DFT (r2SCAN) gives stannite-type Cu2ZnSiSe4 (remark: signs depend on the cell's orientation) a r63 of 1.90 pm/V and a r41 of 1.89 pm/V.